- W2Se3S (P-6m2): r²SCAN with spin–orbit coupling (remark: The undoped crystal's own electrons and holes change the coefficient by 10 μV/K or more up to 10¹⁸ per cm³ at 600 K and up to 10¹⁹ at 900 K, and the second set's often at heavier doping and lower temperature too. Those values, of which some even have their sign reversed, hang on the gap, and on giving electrons and holes the same relaxation time. r2SCAN usually makes a gap too narrow. HSE06 gives these bands a gap of 0.77 eV) undoped electrical conductivity over relaxation time at 300 K 6.8e-05 ×10¹⁸ per Ω m s, undoped electrical conductivity over relaxation time at 600 K 0.033 ×10¹⁸ per Ω m s, undoped electrical conductivity over relaxation time at 900 K 0.31 ×10¹⁸ per Ω m s
- IrTlCl6 (C2): HSE calculated minimum vertical gap between the valence and conduction bands 2.29 eV, calculated Eg (with SOC) 2.06 eV, calculated minimum direct band gap with spin-orbit coupling 2.12 eV
- Ga4InAgTe8 (C2), negative charge carriers (e⁻): r²SCAN with spin–orbit coupling (remark: The undoped crystal's own electrons and holes change the coefficient by 10 μV/K or more up to 10¹⁸ per cm³ at 600 K and up to 10¹⁹ at 900 K, and the second set's often at heavier doping and lower temperature too. Those values hang on the gap, and on giving electrons and holes the same relaxation time. r2SCAN usually makes a gap too narrow. HSE06 gives these bands a gap of 0.75 eV) maximum S²σ/τ at 300 K 3.4 ×10¹⁰ W/(m K² s), maximum S²σ/τ at 600 K 9.7 ×10¹⁰ W/(m K² s), maximum S²σ/τ at 900 K 17 ×10¹⁰ W/(m K² s)
- Pb3NiY5 (P63/mcm), Y_Ni^{0} center, 36-atom cell, from the pure elements: PET-OMat-S (machine-learned potential) ΔEf 1.63 eV
- Cu7Rh2 (Fmmm): AM05 (remark: doubtful: it includes the strain energy of another functional's geometry) formation energy per atom 0.05 eV per atom
- Al2Au2Sr (P4/nmm), (103)-oriented surface: r²SCAN surface energy γ 0.91 J/m²
- UTl4Se5 (I4/m): r²SCAN+rVV10 convex hull distance ΔE_hull 53 meV per atom, cohesion energy 3.61 eV per atom, crystal density 8.20 g/cm3, DFT+SOC formation energy -0.686 eV per atom
- SnPt (Pm-3m), (310)-oriented surface: r²SCAN+rVV10 (remark: perhaps lowered by a distortion) surface energy γ 0.22 J/m²
- ZnPd3Ba3 (C2/m): r²SCAN Vzz(Zn) 2.75 ×10²¹ V/m², EFG asymmetry parameter η at the Zn site 0.36, magnitude of e²qQ/h at the Zn site 8.11 MHz, frequency of the uppermost Zn NQR line 2.38 MHz
- Cd3TeSe2 (Fdd2): r²SCAN+rVV10 formation energy per atom -0.65 eV per atom
- RuW3Ta4 (Pmmm): r²SCAN plasma frequency ωp 5.65 eV, rms Fermi velocity ⟨v_F²⟩^(1/2) 7.13 ×10⁵ m/s, product of electrical resistivity ρ and carrier mean free path λ 11.7 ×10⁻¹⁶ Ω m², ħω_p,min 5.31 eV, ħω_p (max) 6.08 eV, ρλ along the most favorable axis 10.0 ×10⁻¹⁶ Ω m²
- CrVTi (Amm2): r²SCAN net magnetization 0.00 μ_B/atom